Simulation summary

We ran r²SCAN on the Mössbauer signal from 99Ru nuclei in orthorhombic CoRu5Al6 (space group Immm) and found that its site-averaged isomer shift δIS (rel. to Ru metal) is -0.37 mm/s. When CdInF5 (space group C2/c) is calculated with r²SCAN, the number of 4d electrons per cadmium atom in filled states is 9.9, the occupied Cd 4d band center relative to the valence band maximum is -4.58 eV, the number of 5s electrons per indium atom in filled states is 0.4, the occupied In 5s band center relative to the valence band maximum is -4.58 eV, the number of 5p electrons per indium atom in filled states is 0.5 and the occupied In 5p band center relative to the valence band maximum is -2.65 eV.